compound & symmetry & case & method & result \\
\hline
CsFe2P5O16 & Pc & - & r2SCAN+U & P–O nearest-neighbor distance 1.48 Å; Fe–O nearest-neighbor distance 1.93 Å; Cs–O nearest-neighbor distance 3.14 Å \\
AsP3Te6 & Cm & - & r2SCAN+D3(BJ) & highest phonon frequency at q = 0 for the cell used in the calculation 304.4 1/cm; ΔE_mix vs. C2/m As₂Te₃ and C2/m P₂Te₃ 1.292 meV atom⁻¹ \\
Pm-3m Ni3Ge(111) on P63/mmc AuSn(0001) & - & - & r2SCAN+rVV10 & shortest interatomic distance across the interface 2.52 Å \\
NiB2O4 & C2/c & spins up-down-up-down & r2SCAN & total magnetic moment per atom 0.00 μ_B/atom \\